* PuPaLi2Se4 (P2/m, monoclinic): DFT (r2SCAN) magnetization M 0.9 μB per atom
* ZnCuP (C2, monoclinic): DFT (r2SCAN) unsigned quadrupole coupling constant (QCC) of Zn 11.2 MHz, frequency of the uppermost Zn NQR line 3.25 MHz, Vzz(P) 1.79 ×10²¹ V/m², asymmetry parameter η of the P EFG tensor 0.24